Formula & Space group & Functional & ħω_p (intraband, unscreened) [eV] & Unscreened plasma energy (minimum over polarisation directions) [eV] & Energy of the lowest plasmon mode [eV] & Plasmonic quality factor −ε$_{1}$/ε$_{2}$ at 633 nm & α$_{s}$ (opaque sample) [%] & Visible light transmittance of a 10 nm film [%] \\
\hline
ScTi2NiCu2Al3 & Amm2 & DFT-r2SCAN & 2.90 & 2.31 & 15.71 & 0.09 & 43 & 26 \\
InSc$_{6}$Zn & #123 & DFT-r2SCAN & 2.48 & 2.33 & 12.97 & 0.49 & 43 & 39 \\